Computed values

We ran r²SCAN on La$_2$PtAu (#38) and found that its bare intraband plasma frequency ħω_p is 4.78 eV, its lowest of the three principal unscreened plasma energies is 4.57 eV, its lowest plasmon energy is 12.01 eV, its plasmonic quality factor −ε$_1$/ε$_2$ at 633 nm is 0.42, its solar absorptance of an opaque sample is 43 % and its VLT (10 nm film) is 45 %.
We ran r²SCAN on NaPt$_2$Se$_3$ (#166) and found that its lowest Γ-point phonon frequency excluding acoustic modes (imaginary reported as negative) is 61.91 1/cm.
We ran r²SCAN + spin-orbit coupling on ScCoIr$_2$B (#123) and found that its m$_L$(Sc) with spins along the c direction is -0.003 Bohr magnetons and its m$_L$(Co) with spins along the c direction is 0.051 Bohr magnetons.
We ran r²SCAN0 on CsPO$_3$ (#62) and found that its average volume per atom is 19.7 Å3/atom.